Simulation summary

Task: estimate the the RPA on the rivals' mixture (on r2SCAN's orbitals) result for barium cerium arsenide (BaCeAs$_{2}$) (space group R$\bar{3}$m, no. 166).
Answer: RPA energy relative to competing phases -45 meV per atom

Task: estimate the the RPA on the rivals' mixture (on r2SCAN's orbitals) result for Ge2S3 (space group P63/mmc).
Answer: RPA energy relative to competing phases 159 meV per atom